DFT results

r²SCAN gives LiPdH2 (P4/mmm) a bulk modulus B of 83 GPa.
r²SCAN gives TiV2Pd (P42/mmc, tetragonal) a bulk modulus B of 146 GPa.